Computed values

Crystal	Symmetry	Case	Functional	Remark	Result
Ba4Nb2TeO12	R3m	interstitial O, in the growth that favours it most	r²SCAN with HSE06 band edges	further charges may be stable	formation energy with the Fermi level at midgap 2.50 eV
ordered Sr0.625Ca0.375	P4/mmm, No. 123	-	r²SCAN	-	compression modulus 14 GPa
LiCuH2	R-3m, No. 166	-	r²SCAN	-	compression modulus 38 GPa
MnWN2	P63/mmc, No. 194	-	r²SCAN	-	density ρ 10.98 g/cm³; cohesive energy (E_coh) 5.82 eV per atom
LaTeO4F	C2/m	-	r²SCAN	-	first-neighbor distance r(Te–O) 1.80 Å; first-neighbor distance r(La–F) 2.34 Å
CeGdNi2As2	P-3m1	-	r²SCAN	-	magnetic moment at the Ce site 0.87 Bohr magnetons; magnetic moment at the Gd site 7.10 Bohr magnetons; magnetic moment at the Ni site -0.12 Bohr magnetons; magnetic moment at the As site -0.03 Bohr magnetons
Ga5P3Se3	Pmm2, No. 25	electrons in the conduction band	HSE06+SOC	-	maximum PF/τ at room temperature 13 ×10¹⁰ W/(m K² s); maximum PF/τ at 600 K 43 ×10¹⁰ W/(m K² s); maximum PF/τ at 900 K 78 ×10¹⁰ W/(m K² s)
ScMg3Pd4	P4/mmm, No. 123	-	r²SCAN	-	ε′(633 nm) -6.3; ε″(633 nm) 10
Sc2PdCu	P4/mmm, No. 123	(001) surface, top layer Cu, then Sc	r²SCAN	-	work function φ 4.41 eV
Sr8PdGa2	C2/m, No. 12	-	r²SCAN+rVV10	-	distance to the convex hull 60 meV atom⁻¹; cohesive energy (E_coh) 2.63 eV per atom; density ρ 3.43 g/cm³
LaMgZnGa2	I-4m2, No. 119	-	r²SCAN	-	magnitude of the Mg quadrupole coupling constant 5.60 MHz; position of the highest-frequency peak in the magnesium NQR spectrum 1.68 MHz; EFG V_zz (Zn) -2.04 ×10²¹ V/m²; EFG asymmetry parameter η at the Zn site 0.00; magnitude of the Zn quadrupole coupling constant 6.03 MHz; position of the highest-frequency peak in the zinc NQR spectrum 1.81 MHz
CaMnFeC2	I-4m2, No. 119	-	r²SCAN	-	average atomic basin volume of calcium from Bader analysis 13.0 Å^3; average atomic basin volume of manganese from Bader analysis 9.4 Å^3; average atomic basin volume of iron from Bader analysis 10.1 Å^3; average atomic basin volume of carbon from Bader analysis 13.8 Å^3